Simulation summary

crystal & symmetry & functional & result & measured \\
\hline
Hf1 N1 P1 Zn1 & #166 & r2SCAN meta-GGA & density 8.07 g/cm³; energy above competing phases 40 meV/atom; cohesive energy 5.08 eV/atom & - \\
Cs1 Hg1 & #2 & DFT (PBE) & density 5.25 g/cm³; energy above competing phases -36 meV/atom; cohesive energy 0.69 eV/atom; states at Fermi level 0.65 per eV per atom & density = 5.91 g/cm³ (KHg type, triclinic) \\
Bi1 O4 Pa1 & #123 & r2SCAN meta-GGA & density 10.21 g/cm³; cohesive energy 6.16 eV/atom & - \\
Cl1 Mo1 S1 & #216 & r2SCAN meta-GGA & density 4.67 g/cm³; energy above competing phases -23 meV/atom; cohesive energy 4.39 eV/atom & - \\
Ga1 Ir2 Lu1 & #63 & r2SCAN meta-GGA & density 15.35 g/cm³; cohesive energy 6.04 eV/atom; states at Fermi level 0.49 per eV per atom & - \\
Ba1 Ce1 Fe1 O6 Sr1 & #119 & r2SCAN meta-GGA & density 6.02 g/cm³; energy above competing phases 83 meV/atom; cohesive energy 5.73 eV/atom & - \\
Ba1 Cu4 La1 O8 & #71 & r2SCAN meta-GGA & density 5.41 g/cm³; energy above competing phases 37 meV/atom; cohesive energy 4.77 eV/atom; states at Fermi level 0.34 per eV per atom & - \\
Hf3 Mn1 N3 & #123 & r2SCAN meta-GGA & density 12.60 g/cm³; energy above competing phases 19 meV/atom; cohesive energy 6.86 eV/atom; states at Fermi level 0.30 per eV per atom & - \\
Cd3 Li1 Rb1 S4 & #8 & r2SCAN meta-GGA & density 4.12 g/cm³; energy above competing phases 23 meV/atom; cohesive energy 2.95 eV/atom & - \\
Bi1 Br1 Mg1 O2 & #99 & r²SCAN+rVV10 & density 6.06 g/cm³; energy above competing phases 78 meV/atom; cohesive energy 4.20 eV/atom & - \\
Cl6 Mn2 Ni1 & #2 & r²SCAN+U & density 3.25 g/cm³; energy above competing phases 45 meV/atom & - \\
Cs2 O7 Sb2 Sr1 & #15 & r2SCAN meta-GGA & density 4.76 g/cm³; cohesive energy 4.23 eV/atom & - \\
CaAlOsO5 & C2/c & r²SCAN+rVV10 & density 5.86 g/cm³; energy above competing phases 21 meV/atom; cohesive energy 6.04 eV/atom & - \\
B3 C2 N3 & #160 & DFT (PBE) & density 3.45 g/cm³; energy above competing phases 193 meV/atom; cohesive energy 7.04 eV/atom & - \\
Al5 Co1 Cu1 Sc1 & #107 & DFT (PBEsol) & density 4.31 g/cm³; states at Fermi level 0.42 per eV per atom & - \\
La1 O7 Si2 Y1 & #5 & r2SCAN meta-GGA & density 4.35 g/cm³; energy above competing phases 27 meV/atom; cohesive energy 6.86 eV/atom & - \\
Pt2 Th1 & #139 & r²SCAN+rVV10 & density 16.57 g/cm³; energy above competing phases -68 meV/atom; cohesive energy 7.53 eV/atom; states at Fermi level 0.29 per eV per atom & - \\
Br1 Cl1 F2 Pb2 & #99 & r2SCAN meta-GGA & density 7.29 g/cm³; energy above competing phases 3 meV/atom; cohesive energy 3.62 eV/atom & - \\
Ge1 K2 O3 & #36 & r2SCAN meta-GGA & density 3.05 g/cm³; cohesive energy 4.27 eV/atom & Ge1 K2 O3 (phase not stated): density = 3.4 g/cm³ (294.65 K) \\
Mg1 O6 Ru1 Sr2 & #87 & DFT (PBE) & density 5.29 g/cm³; cohesive energy 5.16 eV/atom; states at Fermi level 0.40 per eV per atom & - \\
Au1 Ir1 Ti2 & #225 & r2SCAN meta-GGA & density 12.61 g/cm³; energy above competing phases 177 meV/atom; cohesive energy 5.51 eV/atom; states at Fermi level 1.11 per eV per atom & - \\
B1 La3 Sn1 & #221 & r²SCAN+rVV10 & density 6.09 g/cm³; energy above competing phases 170 meV/atom; cohesive energy 4.94 eV/atom; states at Fermi level 0.35 per eV per atom & - \\
F4 Mn1 Ni1 & #13 & r²SCAN+U & density 4.41 g/cm³; energy above competing phases 5 meV/atom & - \\
Fe6 Ge1 Si1 & #225 & r2SCAN meta-GGA & density 7.55 g/cm³; energy above competing phases 4 meV/atom; cohesive energy 4.70 eV/atom; states at Fermi level 0.39 per eV per atom & - \\